{"formula": "intermetallic PrAuIn", "sg": "P-62m", "xc": "r2SCAN", "electron–phonon coupling constant λ": 0.36, "partial λ of the lowest three phonon branches relative to λ_tot [%]": 32, "superconducting T_c without 4f moments [K]": 0.00, "superconducting critical temperature T_c in anisotropic theory with 4f magnetism ignored [K]": 0.13, "γ (with electron-phonon mass enhancement) [mJ/(K² mol of formula units)]": 4.7, "Fermi-level density of states g(E_F) summed over spin [per eV per atom]": 0.49}
{"formula": "terbium ruthenium silicide TbRuSi", "sg": "Pnma", "xc": "r2SCAN", "electron–phonon coupling constant λ": 0.57, "partial λ of the lowest three phonon branches relative to λ_tot [%]": 16, "superconducting T_c without 4f moments [K]": 2.1, "superconducting critical temperature T_c in anisotropic theory with 4f magnetism ignored [K]": 2.4, "critical temperature T_c from McMillan's formula with 4f magnetism ignored [K]": 2.5, "T_c (Allen-Dynes, no 4f moments) [K]": 2.5}
{"formula": "palladium diselenide", "sg": "Pa-3", "xc": "r2SCAN", "electron–phonon coupling constant λ": 0.84, "partial λ of the lowest three phonon branches relative to λ_tot [%]": 16, "superconducting transition temperature [K]": 5.7, "superconducting critical temperature T_c (anisotropic calculation) [K]": 6.0, "McMillan T_c [K]": 6.0, "Allen-Dynes superconducting critical temperature [K]": 6.2}
{"formula": "ZrNiBi", "sg": "F-43m", "xc": "PBEsol with spin–orbit coupling", "electron–phonon coupling constant λ": 0.61, "partial λ of the lowest three phonon branches relative to λ_tot [%]": 53, "superconducting transition temperature [K]": 2.0, "superconducting critical temperature T_c (anisotropic calculation) [K]": 2.1, "McMillan T_c [K]": 2.2, "Allen-Dynes superconducting critical temperature [K]": 2.3}